{"compound": "α-quartz GeO2", "method": "PBEsol+D3(BJ)", "cell volume (9 atoms) [Å³]": 118.2}
{"compound": "tetragonal Li5Ni2O2F5", "space_group": "I4/mmm", "method": "r2SCAN+U", "unit cell volume [Å³]": 237.4, "number of formula units Z": 2, "volume per atom [Å³]": 8.480}
{"compound": "trigonal W2Sn2SSe7", "space_group": "P3m1", "method": "PBE+D3(BJ)", "volume of the conventional unit cell [Å³]": 261.6, "number of formula units Z": 1}
{"compound": "tetragonal Y3RuZn2", "space_group": "P4/mmm", "method": "vdW-DF-cx", "unit cell volume (Z = 1) [Å³]": 125.8}
{"compound": "In5NAs4", "space_group": "R3m", "method": "PBE", "unit-cell volume (hexagonal axes) [Å³]": 802.4, "number of atoms in the cell": 30}
{"compound": "orthorhombic Ga2Al3N4As", "space_group": "Imm2", "method": "MACE-MPA-0 (machine-learned potential)", "unit cell volume (20 atoms) [Å³]": 261.9}
{"compound": "rhombohedral K4MgTe3O12", "space_group": "R-3m", "method": "r2SCAN", "unit cell volume (hexagonal axes, 60 atoms) [Å³]": 816.6}
{"compound": "monoclinic BaScLiTe3", "space_group": "P2_1/m", "method": "PET-MAD-S 1.6+D3(BJ) (machine-learned potential)", "unit cell volume [Å³]": 372.7, "number of formula units Z": 2}